The point defect Ga(Si) in non-crystalline O66.67Si33.33 (site average) was studied in HSE06 (remark: this method missed its lab check; a learned potential made the glass; HSE06 spreads holes too much in silica), where its vertical level above valence band (charge 0 to -1) equals 3.47 eV, its vertical level below conduction band (charge 0 to -1) equals 4.02 eV, its vertical level above valence band (charge -1 to 0) equals 0.61 eV, its vertical level below conduction band (charge -1 to 0) equals 6.89 eV, its vertical level above valence band (charge -2 to -1) equals 6.58 eV and its vertical level below conduction band (charge -2 to -1) equals 0.92 eV.

Pd on Al's site in amorphous Al2O3 (mean over sites) was studied in HSE06 (remark: this method missed its lab check; a learned potential made the glass; often inside a band), where its vertical level above valence band (charge -1 to -2) equals 5.42 eV, its vertical level below conduction band (charge -1 to -2) equals 0.04 eV, its vertical level above valence band (charge -2 to -3) equals 6.52 eV and its vertical level below conduction band (charge -2 to -3) equals -1.06 eV.

The point defect Gd(Ta) in non-crystalline O71.43Ta28.57 (site average) was studied in HSE06 (remark: this method missed its lab check; a learned potential made the glass; only 1 of 6 sites gave a value), where its vertical level above valence band (charge -1 to 0) equals 0.00 eV and its vertical level below conduction band (charge -1 to 0) equals 4.88 eV.

The point defect Sc(Al) in non-crystalline Al50N50 (site average) was studied in HSE06 (remark: this method missed its lab check in oxides; a learned potential made the glass; only 2 of 6 sites gave a value), where its vertical level above valence band (charge -1 to 0) equals 2.74 eV and its vertical level below conduction band (charge -1 to 0) equals 0.93 eV.